| Formula | Symmetry | Theory | Vibrational entropy at 50 K [J/(mol K)] | Vibrational entropy at 100 K [J/(mol K)] | Vibrational entropy at 200 K [J/(mol K)] | Vibrational entropy at 298 K [J/(mol K)] | Vibrational entropy at 600 K [J/(mol K)] | Vibrational entropy at 1000 K [J/(mol K)] |
|---|---|---|---|---|---|---|---|---|
| Zn4MnO5 | P3m1 | r2SCAN+U | 18 | 63 | 151 | 224 | 378 | 501 |
| Y3In3TiS8 | R-3m | r2SCAN+rVV10 | 82 | 202 | 399 | 534 | 786 | 975 |